Simulation summary

Formula & Space group & Case & Functional & Remark & Result \\
\hline
hexagonal Th2PtP2 & #194 & - & r2SCAN meta-GGA & - & ε_2 at 0.5 eV excluding the intraband (Drude) term 34; ε_2 at 0.75 eV excluding the intraband (Drude) term 37; ε_2 at 1 eV excluding the intraband (Drude) term 31; ε_2 at 1.25 eV excluding the intraband (Drude) term 30; ε_2 at 1.5 eV excluding the intraband (Drude) term 23; ε_2 at 2 eV excluding the intraband (Drude) term 11 \\
orthorhombic Zr6NbZn & #69 & - & r2SCAN meta-GGA & metallic, and in good metals electrons carry most of the heat & B/G 3.34; longitudinal wave velocity 4.51 km/s; shear wave velocity 2.08 km/s; average elastic wave velocity v_m 2.35 km/s; Θ_D 252 K; minimum lattice thermal conductivity κ_min 0.63 W/m-K \\
monoclinic Sc6RuAl3 & #11 & - & r2SCAN meta-GGA & - & calculated bandgap 0.0 eV \\
monoclinic YSeO3F & #11 & uniaxial strain ε = +0.75% along [100] & r2SCAN meta-GGA & - & lowest optical phonon frequency at Γ (imaginary shown as negative) 49.15 cm-1; average high-frequency dielectric constant 2.810; n_∞ (orientational average) 1.676 \\
orthorhombic Sc4FeGe8 & #25 & - & r2SCAN meta-GGA & - & calculated bandgap 0.0 eV \\
cubic TaNi2Sn & #225 & - & r2SCAN meta-GGA & - & calculated bandgap 0.0 eV \\
trigonal Tl3Zn2VF9 & #164 & - & HSE06 hybrid DFT & - & calculated bandgap 2.6 eV \\
triclinic Pb5Ti5O14 & #1 & V_Pb defect, on the 1a site, fractional coordinates 0.8, 0.22, 0.41 & r²SCAN with HSE06 band edges & further charges may be stable; Its formation energy is below zero at every Fermi level, so either the crystal takes up this defect in bulk, or a competing phase that would limit it isn't listed & (0/2+) charge transition level above the VBM 0.50 eV; (0/2+) charge transition level below the CBM 0.88 eV; (2−/0) charge transition level above the VBM 0.71 eV; (2−/0) charge transition level below the CBM 0.67 eV \\
hexagonal Sr2CaSi6 & #191 & - & r2SCAN meta-GGA & - & ⟨V_Bader⟩(Sr) 18.8 Å^3; ⟨V_Bader⟩(Ca) 14.8 Å^3; ⟨V_Bader⟩(Si) 24.2 Å^3 \\
tetragonal BaLaCuO4 & #107 & - & r2SCAN meta-GGA & without LO-TO splitting & highest-frequency Γ mode without LO–TO splitting 561 cm-1 \\
orthorhombic Fr2GeP2 & #72 & - & r²SCAN+rVV10 shifted to the HSE06 gap & - & n(0) 2.47; optical permittivity ε_opt 6.11; n(589 nm) 2.77; long-wavelength Δn 0.266; double refraction for 589 nm light 0.305; energy at which direct absorption first reaches 1 per micrometre 2.26 eV \\
tetragonal SrAuAl2Ge & #107 & - & r2SCAN meta-GGA & - & DOS near E_F (about ±0.2 eV) 0.238 states/eV per atom \\
tetragonal Nb2Fe5AlB2 & #127 & - & r2SCAN meta-GGA & - & g(E_F) 0.29 per eV per atom \\
tetragonal CuInSe2 (110) covered by cubic InAs (110) & - & - & HSE06 hybrid DFT & this method missed its lab check & band offset CBM(film) − CBM(substrate) -0.22 eV \\
orthorhombic BaB4O7 & #62 & V_Ba⁰ defect, barium chemical potential at its upper limit & r2SCAN meta-GGA & - & unrelaxed defect formation energy 11.57 eV; change in total magnetic moment 2 μB \\
monoclinic Na2YBiO4 & #10 & - & DFT (PBEsol) & - & lowest optical phonon frequency at Γ (imaginary shown as negative) 72.72 cm-1; average high-frequency dielectric constant 4.527; n_∞ (orientational average) 2.128 \\